Ca8Ir2Pt (space group Cm) by r²SCAN -> energy above hull 77 meV/atom, cohesive energy 3.72 eV/atom, states at Fermi level 0.61 per eV per atom, unenhanced Sommerfeld coefficient 15.8 mJ/(mol K²), density 4.72 g/cm³, formation energy with spin-orbit coupling -0.359 eV/atom
monoclinic Al3 Mg2 Si2 (space group C2/m, no. 12) by r²SCAN -> energy above hull 134 meV/atom, cohesive energy 3.31 eV/atom, states at Fermi level 0.30 per eV per atom, unenhanced Sommerfeld coefficient 5.04 mJ/(mol K²), density 2.51 g/cm³
orthorhombic Al1 Ge3 La3 (space group Imm2, no. 44) by r²SCAN -> energy above hull 35 meV/atom, cohesive energy 4.71 eV/atom, states at Fermi level 0.46 per eV per atom, unenhanced Sommerfeld coefficient 7.63 mJ/(mol K²), density 6.10 g/cm³
Ca2Pt2Zn3Ga (space group Cm) by r²SCAN -> energy above hull 26 meV/atom, cohesive energy 3.55 eV/atom, states at Fermi level 0.44 per eV per atom, unenhanced Sommerfeld coefficient 8.32 mJ/(mol K²), density 7.98 g/cm³, formation energy with spin-orbit coupling -0.687 eV/atom